| Crystal | Symmetry | Case | experiment | Functional | Remark | Result |
|---|---|---|---|---|---|---|
| Ni4Pd5 | Immm | - | - | r2SCAN + SOC | - | spin magnetisation 0.53 T |
| zinc-blende BP | F-43m | - | band gap 2.0 eV (adamantine, 300 K) | r2SCANh | - | calculated band gap 1.96 eV |
| FeGeOS | P2_12_12_1 | - | - | r2SCAN meta-GGA | - | electrons per atom (filled shells, O 2p) 5.0; band centre from the valence band top (filled shells, O 2p) -5.50 eV; electrons per atom (filled shells, S 3p) 4.8; band centre from the valence band top (filled shells, S 3p) -3.75 eV |
| Tl4SiS4 | Cc | Se_S, site 4a at 0.35 0.35 0.63 | - | r2SCAN+rVV10 with HSE06 band edges | further charges may be stable | transition level above valence band (+2/0) 0.01 eV; transition level below conduction band (+2/0) 2.44 eV |
| (001)-oriented Fe2Ni5Ga surface | Fmmm | - | - | r2SCAN meta-GGA | - | surface energy 2.21 J/m2 |
| AuZn6Ga2 | Immm | - | - | r2SCAN meta-GGA | - | states at Fermi level with spin-orbit coupling 0.30 per eV per atom |
| W3Cr2 | P4/mmm | - | - | r2SCAN meta-GGA | - | states at the Fermi level per eV per atom of its element (W 5d) 0.26; states at the Fermi level per eV per atom of its element (Cr 3d) 0.60 |
| BaNb2F12 | P1 | - | - | r2SCAN meta-GGA | - | largest harvesting figure 2.8 GPa |